Calculated properties

r2SCAN gives tantalum tungsten boride (Ta₃WB₄) (Amm2) a principal EFG component Vzz at the W site of 10.3 ×10²¹ V/m² and a W-site field-gradient asymmetry parameter of 0.08.

r2SCAN+rVV10 predicts that calcium tin phosphide (CaSn₂P₂) (R3̄m) has a principal EFG component Vzz at the P site of -2.52 ×10²¹ V/m² and a P-site field-gradient asymmetry parameter of 0.00.

r2SCAN+rVV10 predicts that C₁₀H₈Br₂CdN₂ (Pban) has a principal EFG component Vzz at the N site of -6.99 ×10²¹ V/m², a N-site field-gradient asymmetry parameter of 0.23, a magnitude of the N quadrupole coupling constant of 3.46 MHz, a N NQR frequency ν_NQR (highest line) of 2.79 MHz, a principal EFG component Vzz at the Cd site of -7.96 ×10²¹ V/m² and a Cd-site field-gradient asymmetry parameter of 0.12.

r2SCAN+rVV10 gives C₁₈H₂₈CoN₆O₁₂ (P1̄) a principal EFG component Vzz at the Co site of -15.6 ×10²¹ V/m², a Co-site field-gradient asymmetry parameter of 0.38, a magnitude of the Co quadrupole coupling constant of 159 MHz and a Co NQR frequency ν_NQR (highest line) of 33.5 MHz.

r2SCAN predicts that thallium cobalt titanium sulfide (TlCoTiS₃) (P2₁/m) has a principal EFG component Vzz at the Tl site of 10.6 ×10²¹ V/m², a Tl-site field-gradient asymmetry parameter of 0.89, a principal EFG component Vzz at the Co site of 1.89 ×10²¹ V/m², a Co-site field-gradient asymmetry parameter of 0.81, a magnitude of the Co quadrupole coupling constant of 19.2 MHz and a Co NQR frequency ν_NQR (highest line) of 3.83 MHz.

r2SCAN gives SrIr4Ga2Ge4 (I-42m) a principal EFG component Vzz at the Sr site of 7.56 ×10²¹ V/m², a Sr-site field-gradient asymmetry parameter of 0.00, a magnitude of the Sr quadrupole coupling constant of 55.7 MHz, a Sr NQR frequency ν_NQR (highest line) of 9.29 MHz, a principal EFG component Vzz at the Ga site of -11.8 ×10²¹ V/m² and a Ga-site field-gradient asymmetry parameter of 0.69.

r2SCAN predicts that SrScIn (P4/nmm) has a principal EFG component Vzz at the Sr site of 0.66 ×10²¹ V/m², a Sr-site field-gradient asymmetry parameter of 0.00, a magnitude of the Sr quadrupole coupling constant of 4.90 MHz, a Sr NQR frequency ν_NQR (highest line) of 0.817 MHz, a principal EFG component Vzz at the Sc site of 2.38 ×10²¹ V/m² and a Sc-site field-gradient asymmetry parameter of 0.00.

r2SCAN predicts that magnesium copper gallium germanide (Mg₃CuGa₃Ge₂) (P6̄2m) has a principal EFG component Vzz at the Mg site of -0.20 ×10²¹ V/m², a Mg-site field-gradient asymmetry parameter of 0.18, a magnitude of the Mg quadrupole coupling constant of 0.972 MHz, a Mg NQR frequency ν_NQR (highest line) of 0.290 MHz, a principal EFG component Vzz at the Cu site of 0.12 ×10²¹ V/m² and a Cu-site field-gradient asymmetry parameter of 0.00.

r2SCAN+rVV10 predicts that rubidium silver ytterbium chloride (Rb₂AgYbCl₆) (Fm3̄m) has a principal EFG component Vzz at the Rb site of -0.069 ×10²¹ V/m², a Rb-site field-gradient asymmetry parameter of 0.00, a magnitude of the Rb quadrupole coupling constant of 0.224 MHz, a Rb NQR frequency ν_NQR (highest line) of 0.112 MHz, a principal EFG component Vzz at the Ag site of -0.41 ×10²¹ V/m² and an Ag-site field-gradient asymmetry parameter of 0.00.

r2SCAN predicts that titanium platinum oxide (Ti₃PtO) (I4/mcm) has a principal EFG component Vzz at the O site of 0.76 ×10²¹ V/m², an O-site field-gradient asymmetry parameter of 0.00, a magnitude of the O quadrupole coupling constant of 0.471 MHz and an O NQR frequency ν_NQR (highest line) of 0.141 MHz.

r2SCAN predicts that intermetallic NiRh₅Al₄ (P4/mmm) has a principal EFG component Vzz at the Ni site of -4.43 ×10²¹ V/m², a Ni-site field-gradient asymmetry parameter of 0.00, a magnitude of the Ni quadrupole coupling constant of 17.4 MHz and a Ni NQR frequency ν_NQR (highest line) of 8.68 MHz.

r2SCAN+U predicts that NaFe(SO₄)F·2H₂O (P2₁/m) has a principal EFG component Vzz at the S site of -1.81 ×10²¹ V/m², a S-site field-gradient asymmetry parameter of 0.61, a magnitude of the S quadrupole coupling constant of 3.04 MHz, a S NQR frequency ν_NQR (highest line) of 1.61 MHz, a principal EFG component Vzz at the F site of 5.76 ×10²¹ V/m² and a F-site field-gradient asymmetry parameter of 0.48.